r2SCAN meta-GGA predicts that Sc3RhPd2 in P4/mmm has a resistivity–mean free path product along the worst axis of 10.7 ×10⁻¹⁶ Ω m².